## Sn0.619W0.381S2 (space group No. 164), random alloy
r2SCAN+rVV10 results
E_mix: 29.3 meV atom⁻¹
solid-solution interaction parameter W: 0.373 eV per shared site
net magnetic spin moment μ_spin: 0.03 μB per atom
calculated density: 5.25 g/cm³
excess volume over the linear Vegard interpolation between end members: 3.6 %

## Mg0.233Tb0.767S (space group No. 225), random alloy
r2SCAN meta-GGA results
E_mix: 49.8 meV atom⁻¹
solid-solution interaction parameter W: 0.557 eV per shared site
calculated density: 6.43 g/cm³
excess volume over the linear Vegard interpolation between end members: 1.2 %

## Ni0.667Co2.333V2O8 (space group No. 64), random alloy
r2SCAN+U results
E_mix: 0.4 meV atom⁻¹
solid-solution interaction parameter W: 0.010 eV per shared site
net magnetic spin moment μ_spin: 0.59 μB per atom
calculated density: 4.73 g/cm³
excess volume over the linear Vegard interpolation between end members: 0.0 %

## ZnSn0.125Si0.875As2 (space group No. 122), random alloy
r2SCAN+rVV10 results
E_mix: 6.4 meV atom⁻¹
solid-solution interaction parameter W: 0.234 eV per shared site
calculated density: 4.87 g/cm³
excess volume over the linear Vegard interpolation between end members: 0.0 %

## La3Ir0.75Ta0.25O7 (space group No. 63), random alloy
r2SCAN meta-GGA results
E_mix: -1.4 meV atom⁻¹
solid-solution interaction parameter W: -0.081 eV per shared site
net magnetic spin moment μ_spin: 0.00 μB per atom
calculated density: 7.38 g/cm³
excess volume over the linear Vegard interpolation between end members: 0.5 %

## (Ba0.75Ca0.25)2CuO3 (space group No. 71), random alloy
r2SCAN meta-GGA results
E_mix: 41.8 meV atom⁻¹
solid-solution interaction parameter W: 0.669 eV per shared site
net magnetic spin moment μ_spin: 0.00 μB per atom
calculated density: 5.86 g/cm³
excess volume over the linear Vegard interpolation between end members: 0.9 %

## Mo3Si0.25Ga0.75 (space group Pm-3n), random alloy
r2SCAN meta-GGA results
E_mix: -1.6 meV atom⁻¹
solid-solution interaction parameter W: -0.034 eV per shared site
calculated density: 9.65 g/cm³
excess volume over the linear Vegard interpolation between end members: 0.0 %

## Y0.476Mg0.524NiSb (space group No. 216), random alloy
r2SCAN meta-GGA results
E_mix: 45.5 meV atom⁻¹
solid-solution interaction parameter W: 0.547 eV per shared site
calculated density: 6.55 g/cm³
excess volume over the linear Vegard interpolation between end members: 1.4 %

## Mo0.85Mn0.15Te2 (space group No. 194), random alloy
r2SCAN+rVV10 results
E_mix: 46.1 meV atom⁻¹
solid-solution interaction parameter W: 1.085 eV per shared site
calculated density: 7.38 g/cm³
excess volume over the linear Vegard interpolation between end members: -0.5 %

## AgAl0.5Ga0.5Se2 (space group No. 122), random alloy
r2SCAN meta-GGA results
E_mix: 0.8 meV atom⁻¹
solid-solution interaction parameter W: 0.013 eV per shared site
calculated density: 5.27 g/cm³
excess volume over the linear Vegard interpolation between end members: 0.0 %

## FeTiO3 (space group No. 167), random alloy
r2SCAN+U results
E_mix: -120.2 meV atom⁻¹
solid-solution interaction parameter W: -1.202 eV per shared site
net magnetic spin moment μ_spin: 0.00 μB per atom
calculated density: 4.74 g/cm³
excess volume over the linear Vegard interpolation between end members: 1.6 %

## Ca4Ir0.25Pt0.75O6 (space group No. 167), random alloy
r2SCAN meta-GGA results
E_mix: 0.4 meV atom⁻¹
solid-solution interaction parameter W: 0.026 eV per shared site
net magnetic spin moment μ_spin: 0.02 μB per atom
calculated density: 5.33 g/cm³
excess volume over the linear Vegard interpolation between end members: 0.0 %

## Sc0.5Ti0.5N (space group No. 225), random alloy
r2SCAN meta-GGA results
E_mix: 9.9 meV atom⁻¹
solid-solution interaction parameter W: 0.079 eV per shared site
calculated density: 4.86 g/cm³
excess volume over the linear Vegard interpolation between end members: -0.7 %

## Zn0.625Ni0.375O (space group No. 186), random alloy
r2SCAN meta-GGA results
E_mix: 104.7 meV atom⁻¹
solid-solution interaction parameter W: 0.894 eV per shared site
calculated density: 5.67 g/cm³
excess volume over the linear Vegard interpolation between end members: 7.3 %

## Al3.75Co0.25C3 (space group No. 166), random alloy
r2SCAN meta-GGA results
E_mix: 50.0 meV atom⁻¹
solid-solution interaction parameter W: 1.495 eV per shared site
net magnetic spin moment μ_spin: 0.07 μB per atom
calculated density: 3.16 g/cm³
excess volume over the linear Vegard interpolation between end members: 1.0 %

## Hf0.9Ti0.1S3 (space group No. 11), random alloy
r2SCAN+rVV10 results
E_mix: 2.2 meV atom⁻¹
solid-solution interaction parameter W: 0.097 eV per shared site
calculated density: 5.36 g/cm³
excess volume over the linear Vegard interpolation between end members: 0.1 %

## Ni0.75Mg0.25WO4 (space group No. 13), random alloy
r2SCAN+U results
E_mix: 0.5 meV atom⁻¹
solid-solution interaction parameter W: 0.015 eV per shared site
net magnetic spin moment μ_spin: 0.00 μB per atom
calculated density: 7.66 g/cm³
excess volume over the linear Vegard interpolation between end members: 0.0 %

## ScSi0.233Ga0.767 (space group No. 63), random alloy
r2SCAN meta-GGA results
E_mix: -2.5 meV atom⁻¹
solid-solution interaction parameter W: -0.028 eV per shared site
net magnetic spin moment μ_spin: 0.03 μB per atom
calculated density: 4.47 g/cm³
excess volume over the linear Vegard interpolation between end members: 0.1 %

## ZnIn2Se3Te (space group No. 82), random alloy
r2SCAN+rVV10 results
E_mix: 11.4 meV atom⁻¹
solid-solution interaction parameter W: 0.106 eV per shared site
calculated density: 5.50 g/cm³
excess volume over the linear Vegard interpolation between end members: 0.4 %

## Nb1.5Hf1.5Si2 (space group No. 127), random alloy
r2SCAN meta-GGA results
E_mix: -32.5 meV atom⁻¹
solid-solution interaction parameter W: -0.217 eV per shared site
calculated density: 9.16 g/cm³
excess volume over the linear Vegard interpolation between end members: -0.5 %

## Cu3As0.625Sb0.375Se4 (space group No. 121), random alloy
r2SCAN meta-GGA results
E_mix: 1.4 meV atom⁻¹
solid-solution interaction parameter W: 0.048 eV per shared site
calculated density: 5.69 g/cm³
excess volume over the linear Vegard interpolation between end members: 0.0 %

## Co2Mn0.75Zr0.25Sn (space group No. 225), random alloy
r2SCAN meta-GGA results
E_mix: 24.5 meV atom⁻¹
solid-solution interaction parameter W: 0.523 eV per shared site
net magnetic spin moment μ_spin: 1.07 μB per atom
calculated density: 9.08 g/cm³
excess volume over the linear Vegard interpolation between end members: 0.4 %

## Cu2Zn0.25Mn0.75SiSe4 (space group No. 31), random alloy
r2SCAN meta-GGA results
E_mix: 0.4 meV atom⁻¹
solid-solution interaction parameter W: 0.015 eV per shared site
net magnetic spin moment μ_spin: 0.00 μB per atom
calculated density: 5.09 g/cm³
excess volume over the linear Vegard interpolation between end members: -0.1 %

## Ga0.933Ru0.067Sb (space group No. 216), random alloy
r2SCAN+rVV10 results
E_mix: 14.5 meV atom⁻¹
solid-solution interaction parameter W: 0.465 eV per shared site
net magnetic spin moment μ_spin: 0.00 μB per atom
calculated density: 5.70 g/cm³
excess volume over the linear Vegard interpolation between end members: 0.1 %